DFT results

We ran r²SCAN on SrVHO2 [P4/mmm] and found that its shear modulus is 98.7 GPa, its Young's modulus is 240 GPa, its Poisson ratio is 0.21, its density is 5.04 g/cm³, its hydrostatic bulk modulus is 135 GPa and its universal anisotropy index is 0.34.